First-principles data

compound; symmetry; method; thallium 6s occupation number per atom; band center ε_6s − E_VBM of occupied Tl states [eV]; thallium 6p occupation number per atom; bismuth 6s occupation number per atom; band center ε_6s − E_VBM of occupied Bi states [eV]; bismuth 6p occupation number per atom
TlBiSnTe3; P21/m, #11; r2SCAN+rVV10; 1.9; -5.58; 1.1; 2.0; -11.05; 2.6